Sr2Pt8Ge in Amm2; r2SCAN meta-GGA; Sr 4d partial density of states at the Fermi level per eV per Sr atom: 0.13; Pt 5d partial density of states at the Fermi level per eV per Pt atom: 0.49; Ge 4s partial density of states at the Fermi level per eV per Ge atom: 0.033; Ge 4p partial density of states at the Fermi level per eV per Ge atom: 0.27
monoclinic Ba2NiPdO4 in P21/m; r2SCAN meta-GGA; total magnetic moment per atom: 0.00 μ_B/atom
grattarolaite (Fe3O3(PO4)); r2SCAN+U and HSE06 (remark: signs depend on the cell's orientation); d15: 3.8 pC/N; d22: 5.1 pC/N; d31: 1.7 pC/N; d33: -0.2 pC/N
cubic NbSBr in F-43m; HSE06 hybrid DFT; calculated band gap Eg: 1.08 eV
tetragonal SrPt2CuAl in I-4m2; r2SCAN meta-GGA; Sr 4d partial density of states at the Fermi level per eV per Sr atom: 0.35; Pt 5d partial density of states at the Fermi level per eV per Pt atom: 0.28; Cu 3d partial density of states at the Fermi level per eV per Cu atom: 0.16; Al 3p partial density of states at the Fermi level per eV per Al atom: 0.52
Ba2Pt6SiB in R-3m; r2SCAN meta-GGA; CIE L*: 76; CIELAB a* (+ red, − green): -2; b* (CIELAB color): 2; chroma C*: 2
triclinic C8H15AlN4O8P2 in P-1; r2SCAN+rVV10; conduction-band effective mass at 24° from [110]: 6.0 m0; conduction-band effective mass at 21° from the normal to the (001) plane: 11 m0; conduction-band effective mass at 11° from [1−10]: 19 m0
Ti2NbMoS8 in Pmm2, +1% uniaxial strain along [100]; mBEEF; average DOS within approximately ±0.4 eV of the Fermi level: 0.337 states/eV per atom
monoclinic TlVO2(SO4)·3H2O in P21; r2SCAN meta-GGA; electric field gradient (EFG) Vzz at sulfur nuclei: -3.07 ×10²¹ V/m²; ηQ(S): 0.27; absolute value of eQV_zz/h at the sulfur nucleus: 5.14 MHz; max. NQR freq. (S): 2.60 MHz
monoclinic CrTiN2 in Pm, on the lattice of CrWN2; r2SCAN meta-GGA; total magnetic moment per atom: 0.20 μ_B/atom
orthorhombic LaSc2S4 in Pnma; r2SCAN meta-GGA; ratio of the second-largest to the largest principal plasma energy: 0.33; flat-surface absorptance averaged over the solar spectrum: 74 %; visible light transmittance of a film 10 nm thick: 81 %; plasmonic quality factor −ε1/ε2 at 633 nm: 0.00; reflectance (633 nm): 16 %; difference in %R between polarizations (λ = 633 nm): 4 points
hexagonal YFe3Ge2 in P63/mmc; r2SCAN meta-GGA; interband contribution to ε2 at 3 eV: 11; interband contribution to ε2 at 5 eV: 8.5
monoclinic Sr5La3Ga2V6O24 in Cm; DFT (PBEsol); total magnetic moment per atom: 0.17 μ_B/atom
hexagonal Y3Rh9Zn3Si2 in P-62m; r2SCAN meta-GGA; interband contribution to ε2 at 3 eV: 12; interband contribution to ε2 at 5 eV: 8.2
monoclinic Tl2Bi2NpS6 in C2/m; r2SCAN+rVV10; electron effective mass at 6° from the normal to the bc plane: 3.9 m0; electron effective mass along b: 4.1 m0; electron effective mass in a direction tilted 6 degrees from the c axis: 12 m0
C8H5FeNO2S in P21/m; r2SCAN+rVV10; shear modulus: 6.0 GPa; Young's modulus E: 15.5 GPa; Poisson ratio: 0.29; density: 1.84 g/cc; bulk modulus of elasticity: 12.0 GPa; universal anisotropy: 0.90
RbAm2SbS8 in Cm; r2SCAN+rVV10; calculated VBM-to-CBM gap of the insulating spin channel: 2.57 eV
trigonal BiCoTeO6 in P-31c; r2SCAN+U; calculated minimum direct energy gap: 2.41 eV; calculated band gap with SOC: 2.19 eV; calculated min. direct gap (incl. SOC): 2.23 eV
orthorhombic ordered NaBr0.25Cl0.75 in Amm2; r2SCAN meta-GGA; cell volume per atom: 31.9 Å³ per atom
trigonal TlPt2Se3 in P-3m1, at 600 K; r2SCAN meta-GGA; κ_lat: 1.3 W/m·K; monoisotopic lattice thermal conductivity: 1.3 W/m·K; lattice thermal conductivity of a polycrystal with 100 nm grains: 1.0 W/m·K; phonon thermal diffusivity: 0.78 mm²/s; volumetric heat capacity at constant volume: 1.69 MJ/(m³ K); Cv-weighted anharmonic phonon linewidth as % of frequency: 3.3
La4Ge2SSe in Cmmm, at 1 GPa; MS-B86bl; average DOS within approximately ±0.2 eV of the Fermi level: 0.261 states/eV per atom
GeSi2 in P-3m1, +0.5% biaxial strain in the (0001) plane; GLLB-SC; calculated direct band gap: 1.634 eV
tetragonal Sc4Mg3Ni in P4/mmm; r2SCAN meta-GGA; CIE L*: 77; CIELAB a* (+ red, − green): 1; b* (CIELAB color): 3; chroma C*: 4
orthorhombic SnBr2 in Pnma; r2SCAN+rVV10; shortest Sn–Br bond length: 2.78 angstrom